Calculated properties

We ran r2SCAN+D3(BJ) on barium bromoiodide (F4̄3m, no. 216) and found that its unit-cell volume is 511.0 Å³ and its number of atoms in the cell is 12.
When NiAs-type beryllium telluride is calculated with DFT (r2SCAN), the unit-cell volume (4 atoms) is 77.67 Å³.
When P₂Te₂O₉ (Cc, no. 9) is calculated with r2SCAN+rVV10, the unit-cell volume (Z = 4) is 670.8 Å³ and the volume per atom is 12.90 Å³.
We ran DFT (PBEsol) on Mg4GaPb (P4/mmm) and found that its unit-cell volume (6 atoms) is 146.1 Å³.
We ran DFT (PBE) on niobium carbide (P6₃/mmc, no. 194) and found that its unit-cell volume (4 atoms) is 52.60 Å³.
When Ti₂Si (P6̄2m, no. 189) is calculated with DFT (r2SCAN), the unit-cell volume (9 atoms) is 140.9 Å³.
We ran DFT (PBEsol) on RhCo₂Cu₂Al (Imm2, no. 44) and found that its unit-cell volume (12 atoms) is 144.3 Å³.
When tetragonal copper chromite (I4₁/amd, no. 141) is calculated with r2SCANh, the unit-cell volume is 279.7 Å³ and the number of atoms in the cell is 28.
When Ti8CoNi3 (C2/m) is calculated with MACE-MPA-0 (machine-learned potential), the unit-cell volume is 352.6 Å³ and the number of formula units Z is 2.
When SrV₂O₅ (Pmmn, no. 59) is calculated with hybrid DFT (HSE06), the unit-cell volume (16 atoms) is 215.8 Å³ and the volume per atom is 13.49 Å³.
We ran DFT (LDA) on Ti₂Ga (P6₃/mmc, no. 194) and found that its unit-cell volume (6 atoms) is 90.38 Å³.
We ran rigid-ion Morse (force field) on Cu2MgSiO4 (P-3m1) and found that its unit-cell volume is 87.86 Å³ and its number of formula units Z is 1.